Within DFT-r2SCAN, Nb₁₂Pd₃In (Pmmm, no. 47) is found to have a reflectance at 450 nm of 65 %, a reflectance at 550 nm of 65 %, a reflectance at 633 nm of 65 % and a reflectance at 650 nm of 66 %.
Pd₂AgZn₉ (P4/mmm, no. 123) was studied in DFT-r2SCAN, where its reflectance at 450 nm equals 65 %, its reflectance at 550 nm equals 69 %, its reflectance at 633 nm equals 72 % and its reflectance at 650 nm equals 72 %.
ThBC (P4122) was studied in DFT-r2SCAN, where its reflectance at 450 nm equals 32 %, its reflectance at 550 nm equals 37 %, its reflectance at 633 nm equals 44 % and its reflectance at 650 nm equals 44 %.
Within r2SCAN+rVV10, Ba₃Ag₄As₄ (Immm, no. 71) is found to have a reflectance at 450 nm of 45 %, a reflectance at 550 nm of 43 %, a reflectance at 633 nm of 38 % and a reflectance at 650 nm of 37 %.
Within DFT-r2SCAN, LaTiPd₆ (P4/mmm, no. 123) is found to have a reflectance at 450 nm of 54 %, a reflectance at 550 nm of 52 %, a reflectance at 633 nm of 61 % and a reflectance at 650 nm of 60 %.
CaLa₂SnO (P4/mmm, no. 123) was studied in r2SCAN+rVV10, where its reflectance at 450 nm equals 44 %, its reflectance at 550 nm equals 39 %, its reflectance at 633 nm equals 37 % and its reflectance at 650 nm equals 37 %.
Within DFT-r2SCAN, LaYRu₄P₄ (P4/mmm, no. 123) is found to have a reflectance at 450 nm of 44 %, a reflectance at 550 nm of 44 %, a reflectance at 633 nm of 41 % and a reflectance at 650 nm of 42 %.
Within r2SCAN+rVV10, La₄Sb₂N₂S (C2/m, no. 12) is found to have a reflectance at 450 nm of 36 %, a reflectance at 550 nm of 34 %, a reflectance at 633 nm of 31 % and a reflectance at 650 nm of 31 %.
LaAg2Sn2 (C2/m) was studied in DFT-r2SCAN, where its reflectance at 450 nm equals 53 %, its reflectance at 550 nm equals 53 %, its reflectance at 633 nm equals 55 % and its reflectance at 650 nm equals 55 %.
Within DFT-r2SCAN, YTaFe (P4/nmm) is found to have a reflectance at 450 nm of 52 %, a reflectance at 550 nm of 52 %, a reflectance at 633 nm of 49 % and a reflectance at 650 nm of 50 %.
Within DFT-r2SCAN, Sr₂Ir₂Al (C2/c, no. 15) is found to have a reflectance at 450 nm of 45 %, a reflectance at 550 nm of 45 %, a reflectance at 633 nm of 45 % and a reflectance at 650 nm of 46 %.
BaTiCuAs₂ (I-4m2, no. 119) was studied in DFT-r2SCAN, where its reflectance at 450 nm equals 38 %, its reflectance at 550 nm equals 36 %, its reflectance at 633 nm equals 32 % and its reflectance at 650 nm equals 32 %.